First-principles data

HSE run on ZrSnF6 (P2/c), interstitial H (remark: further charges may be stable) finished: transition level (+/-) above Ev = 3.31 eV, transition level (+/-) below Ec = 1.72 eV
GGA-PBEsol run on orthorhombic Fe-Co-Pt-Ni compound Fe₄Co₃PtNi₂(010) surface (#38), 5.4 Å film finished: maximum site-projected spin moment = 2.944 Bohr magnetons
r2SCAN+rVV10 run on rhombohedral TlCmS₂ (#166) finished: conduction-band density-of-states effective mass = 1.9 m_0, effective density of states in the conduction band at room temperature = 6.7e+19 per cm³, spacing of the two lowest conduction bands in the spin channel of the CBM = 0.16 eV, effective mass (holes) = 0.46 m_0, mh* (DOS) = 0.49 m_0, effective density of states in the valence band at room temperature = 8.7e+18 per cm³
r2SCAN+rVV10 run on tetragonal zinc beryllium telluride (ZnBe₄Te₅) (#119), (100) surface plane finished: γ_surf = 0.54 J/m2
HSE run on Ca2SnO4 (Pbam) finished: calculated smallest direct band-gap energy Eg,dir = 4.61 eV, volumetric mass density = 4.79 g/cc, energy above the convex hull of competing phases = -24 meV/atom [experiment: band gap 5.05 eV]
r²SCAN run on hexagonal technetium carbide (Tc₂C) (#194) finished: formation energy per atom = -0.09 eV per atom
r²SCAN run on chalcopyrite ZnGeP₂ finished: electron band mass = 0.41 m_0
r2SCAN + SOC run on tetragonal Mg-Fe-Pd compound MgFePd₁₄ (#123) finished: MAE per unit volume = -0.34 MJ/m³, magneto-crystalline anisotropy energy E_MCA = -0.50 meV per magnetic atom, magnetization due to electron spin = 0.34 T
r²SCAN run on tetragonal calcium tantalum oxide (CaTa₂O₆) (#136), at 300 K finished: heat capacity at constant volume (Cv) = 2.52 MJ/(m³ K), cubic-to-harmonic force ratio in percent at classical thermal displacements = 14
r²SCAN run on tetragonal Ti-Ni-Sn compound Ti₂Ni₂Sn (#136) finished: energy width ΔE of the hyperbolic window = 0.00 eV, average imaginary part of the interband relative permittivity (800–2500 nm) = 45
r²SCAN run on monoclinic KGd(SO₄)₂·H₂O (#14) finished: number of 3p electrons per potassium atom in filled states = 6.0, occupied K 3p band centre relative to the VBM = -10.83 eV, number of 5d electrons per gadolinium atom in filled states = 1.1, occupied Gd 5d band centre relative to the VBM = -3.99 eV, number of 4f electrons per gadolinium atom in filled states = 7.1, occupied Gd 4f band centre relative to the VBM = -2.44 eV
r2SCAN+U run on orthorhombic yttrium manganese aluminum oxide (YMnAlO₅) (#55), at 300 K finished: cubic-to-harmonic force ratio in percent at classical thermal displacements = 13, 100 × τ_4ph⁻¹/τ_total⁻¹ for heat-carrying modes = 3, percentage of lattice thermal conductivity from wave-like tunnelling = 4